Simulation summary

1. C12H12N2O4S2 [C2/c]: r2SCAN+rVV10 energy above hull (E_hull) 234 meV/atom, cohesive energy 4.86 eV/atom, theoretical density 1.58 g/cm^3
2. V5In [Cmmm]: r2SCAN meta-GGA electric field gradient V_zz at In 8.62 ×10²¹ V/m², EFG asymmetry (In) 0.74, In NQCC (absolute value) 161 MHz, position of the highest-frequency peak in the indium NQR spectrum 25.6 MHz
3. Hf3Ta3FeGa2 [P-62m]: r2SCAN meta-GGA density of states at the Fermi level with spin-orbit coupling 0.65 per eV per atom
4. La3Zn4Sn4 [Immm]: r2SCAN meta-GGA real dielectric function ε_1(633 nm) 5.1, imaginary part of the dielectric function at 633 nm 20